DFT results

We ran r2SCAN meta-GGA on IrRu₂W in Cmcm, #63 and found that its energy above hull is 0.0 meV/atom, its cohesive energy is 7.16 eV/atom, its states at Fermi level is 0.65 per eV per atom, its unenhanced Sommerfeld coefficient is 6.12 mJ/(mol K²), its density is 16.96 g/cm³ and its formation energy with spin-orbit coupling is -0.237 eV/atom.
When Cu₄Co₃Ti₃ in P3m1, #156 is calculated with PBEsol+DMFT, the electronic heat capacity coefficient γ is 77.19 mJ/(mol K²).
When Ni₂AuIO₆ in R3, #146 (in the AgNi₂IO₆ lattice) is calculated with PBEsol+DMFT, the electronic heat capacity coefficient γ is 23.86 mJ/(mol K²).
We ran r2SCAN meta-GGA on Ga₄Ni₄Eu₃ in I-43m, #217 and found that its energy above hull is 0.0 meV/atom, its cohesive energy is 3.82 eV/atom, its states at Fermi level is 0.75 per eV per atom, its unenhanced Sommerfeld coefficient is 19.4 mJ/(mol K²) and its density is 7.91 g/cm³.
We ran r2SCAN meta-GGA on Zn₅AuNi₄ in P4/mmm, #123 and found that its energy above hull is 13 meV/atom, its cohesive energy is 3.18 eV/atom, its states at Fermi level is 0.32 per eV per atom, its unenhanced Sommerfeld coefficient is 7.5 mJ/(mol K²), its density is 10.14 g/cm³ and its formation energy with spin-orbit coupling is -0.240 eV/atom.
When SnAu₁₄Ge in Amm2, #38 is calculated with r2SCAN meta-GGA, the energy above hull is 65 meV/atom, the cohesive energy is 3.39 eV/atom, the states at Fermi level is 0.27 per eV per atom, the unenhanced Sommerfeld coefficient is 10.2 mJ/(mol K²), the density is 17.07 g/cm³ and the formation energy with spin-orbit coupling is 0.053 eV/atom.
We ran PBEsol+DMFT on Sb2NiCS2 in Cm and found that its electronic heat capacity coefficient γ is 9.816 mJ/(mol K²).
When ScPTe in Pmm2, #25 is calculated with r2SCAN+rVV10, the energy above hull is 118 meV/atom, the cohesive energy is 4.48 eV/atom, the states at Fermi level is 0.26 per eV per atom, the unenhanced Sommerfeld coefficient is 1.80 mJ/(mol K²), the density is 4.54 g/cm³ and the formation energy with spin-orbit coupling is -1.059 eV/atom.
When Nb₂C in P-3m1, #164 (+2% biaxial strain parallel to (11-20)) is calculated with PBEsol+DMFT, the electronic heat capacity coefficient γ is 2.802 mJ/(mol K²). As measured, unstrained NbC0.5 (alloy, orthorhombic) has a Sommerfeld coefficient of 0.839 mJ/(mol K²).
We ran a learned potential, harmonic, at constant volume, without any electrons' part, on a structure that the potential relaxed and DFT didn't on VMgO₃ in Cmcm, #63 and found that its harmonic heat capacity at 298 K by a learned potential is 88.5 J/(mol K).
When Mg₂TeSe in P-4m2, #115 is calculated with PET-OMAD-S (machine-learned potential), the mean linear thermal expansion coefficient at 300 K is 1.725 10⁻⁶/K, the mean Grüneisen parameter at 300 K is 0.153, the heat capacity at constant pressure at 300 K is 93.32 J/(mol K) and the entropy at 298.15 K is 148.04 J/(mol K).
We ran r2SCAN meta-GGA on HfSrGeO₅ in C2/c, #15 and found that its vibrational entropy (50 K) is 15.2 J/(mol K), its vibrational entropy (100 K) is 49.6 J/(mol K), its vibrational entropy (200 K) is 116.8 J/(mol K), its vibrational entropy (298 K) is 172.8 J/(mol K), its vibrational entropy (600 K) is 292.0 J/(mol K) and its vibrational entropy (1000 K) is 388.8 J/(mol K).
When InTi in Pmma, #51 is calculated with DFT (PBEsol), the lowest optical phonon at the zone centre (negative if imaginary) is 79.01 cm⁻¹, the mean linear thermal expansion coefficient at 300 K is 12.22 10⁻⁶/K, the mean Grüneisen parameter at 300 K is 1.745, the heat capacity at constant pressure at 300 K is 49.98 J/(mol K) and the entropy at 298.15 K is 71.32 J/(mol K).
We ran r2SCAN meta-GGA on Ga₂Rh₅Fe in I4/mmm, #139 and found that its energy above hull is 77 meV/atom, its cohesive energy is 5.07 eV/atom, its states at Fermi level is 0.65 per eV per atom, its unenhanced Sommerfeld coefficient is 12.16 mJ/(mol K²) and its density is 10.84 g/cm³.
When Au₂CoIrSc₄ in R-3m, #166 is calculated with PBEsol+DMFT, the electronic heat capacity coefficient γ is 17.312 mJ/(mol K²).
We ran PBEsol+DMFT on TaTiPtAl3 in P63mc and found that its electronic heat capacity coefficient γ is 12.456 mJ/(mol K²).